First-principles data

1. RbMnAs (P4/nmm): r²SCAN+rVV10 energy separation between the highest and second-highest valence bands at the VBM k-point 0.00 eV, smallest vertical gap to the next band up among states near the conduction band edge 0.16 eV, minimum splitting between the top two valence bands near the VBM 0.00 eV
2. CaIn2Te4 (R-3m): r²SCAN+rVV10 energy separation between the highest and second-highest valence bands at the VBM k-point 0.00 eV, smallest vertical gap to the next band up among states near the conduction band edge 0.84 eV, minimum splitting between the top two valence bands near the VBM 0.00 eV
3. RbSr2Nb3O10 (P4/mmm): a calculation of effective masses (r²SCAN on HSE06's structure, without spin-orbit coupling) energy separation between the highest and second-highest valence bands at the VBM k-point 0.00 eV, smallest vertical gap to the next band up among states near the conduction band edge 0.43 eV, minimum splitting between the top two valence bands near the VBM 0.00 eV
4. BaZn2ThO5 (P4/mmm): DFT-r2SCAN energy separation between the highest and second-highest valence bands at the VBM k-point 0.15 eV, smallest vertical gap to the next band up among states near the conduction band edge 1.45 eV, minimum splitting between the top two valence bands near the VBM 0.13 eV